{"formula": "Hf2TaBi", "sg": "P4/nmm", "xc": "r2SCAN", "volume of the unit cell (Z = 2) [Å³]": 189.8, "volume per atom [Å³]": 23.73}
{"formula": "tetragonal Ag4Sc5Zn", "sg": "P4/mmm, No. 123", "xc": "PBEsol", "unit cell volume [Å³]": 190.7, "number of formula units Z": 1}
{"formula": "orthorhombic Be2Te3Zn", "sg": "Imm2, No. 44", "xc": "r2SCAN", "cell volume V [Å³]": 293.9, "number of formula units Z": 2}
{"formula": "rhombohedral BiGaSn2", "sg": "R3m, No. 160", "xc": "r²SCAN+rVV10", "unit cell volume (hexagonal axes, 12 atoms) [Å³]": 399.6, "volume per atom [Å³]": 33.30}
{"formula": "cubic Cu2NiTi", "sg": "F-43m, No. 216", "xc": "PBEsol", "conventional cell volume [Å³]": 194.1, "number of formula units Z": 4, "volume per atom [Å³]": 12.13}
{"formula": "monoclinic H2LuO2S2Y", "sg": "Pm, No. 6", "xc": "MACE-MPA-0 (machine-learned potential)", "unit-cell volume [Å³]": 122.4, "number of atoms in the cell": 8}
{"formula": "rhombohedral GaN4Sc2Y", "sg": "R3m, No. 160", "xc": "PBE", "cell volume (hexagonal axes, 24 atoms) [Å³]": 284.1, "volume per atom [Å³]": 11.84}
{"formula": "hexagonal LiRh3RuY", "sg": "P63mc, No. 186", "xc": "r2SCAN", "cell volume V (Z = 2) [Å³]": 196.6}
{"formula": "tetragonal Br2KRb", "sg": "P4/mmm, No. 123", "xc": "PBE", "cell volume V (4 atoms) [Å³]": 139.8}
{"formula": "trigonal CoGeIrO6", "sg": "P-31m, No. 162", "xc": "PBEsol", "unit-cell volume [Å³]": 168.5, "number of formula units Z": 2, "volume per atom [Å³]": 9.359}
{"formula": "ZnGa2TeS3", "sg": "P2/m", "xc": "r²SCAN+rVV10", "conventional cell volume [Å³]": 314.7, "number of formula units Z": 2}
{"formula": "tetragonal AgAs4Li3Sr4", "sg": "I-42m, No. 121", "xc": "HSE06", "volume of the unit cell [Å³]": 569.9, "number of atoms in the cell": 24}
{"formula": "tetragonal Ir2Pa2Sn", "sg": "P4/mbm, No. 127", "xc": "r2SCAN", "cell volume V (Z = 2) [Å³]": 213.6, "volume per atom [Å³]": 21.36}
{"formula": "orthorhombic NbS8TaW2", "sg": "Pmm2, No. 25", "xc": "PBE+D3(BJ)", "cell volume [Å³]": 216.7, "number of formula units Z": 1, "volume per atom [Å³]": 18.06}
{"formula": "orthorhombic As4Ba3Mo2", "sg": "Pnma, No. 62", "xc": "r2SCAN", "volume of the unit cell [Å³]": 1039, "number of atoms in the cell": 36}
{"formula": "tetragonal Fe6SiZn", "sg": "P4/mmm, No. 123", "xc": "LDA", "remark": "doubtful: it relaxed to a cell whose proportions differ from the given one's by over 8%", "unit cell volume [Å³]": 83.11, "number of formula units Z": 1, "volume per atom [Å³]": 10.39}